DFT-r2SCAN gives CuIrO$_{3}$ in Cmmm (remark: the magnetic order is undecided) a total magnetic moment per formula unit of 0.33 μB.
r²SCAN+U predicts that NiCr$_{2}$ZrO$_{6}$ in R3 (remark: the magnetic order is undecided) has a total magnetic moment per formula unit of 2.0 μB.
DFT-r2SCAN predicts that Nb$_{4}$Mo$_{11}$ in I4/m has a total magnetic moment per formula unit of 0.00 μB.
DFT-r2SCAN predicts that KU$_{2}$O$_{6}$ in P4/nmm (remark: the magnetic order is undecided) has a total magnetic moment per formula unit of 0.00 μB.
r²SCAN+rVV10 predicts that MnCuZnP2 in P42/nmc has a total magnetic moment per formula unit of 0.00 μB.
DFT-r2SCAN gives Mg$_{3}$Ga$_{2}$N$_{4}$ in C2/c a total magnetic moment per formula unit of 0.00 μB.
r²SCAN+rVV10 gives Nd$_{3}$AsSe$_{3}$ in R3c (remark: 4f moments left out) a total magnetic moment per formula unit of 0.00 μB.
DFT-r2SCAN predicts that RaSi$_{5}$PN$_{9}$ in Cm has a total magnetic moment per formula unit of 0.00 μB.
DFT-r2SCAN predicts that ZnHf2O5 in Pca21 has a total magnetic moment per formula unit of 0.00 μB.
DFT-r2SCAN predicts that FeCo$_{2}$B in Pnma has a total magnetic moment per formula unit of 5.6 μB.
DFT-r2SCAN gives BaIn$_{2}$Se$_{4}$ in I422 a total magnetic moment per formula unit of 0.00 μB.
r²SCAN+rVV10 gives K4BaU3O12 in R-3 a total magnetic moment per formula unit of 0.00 μB.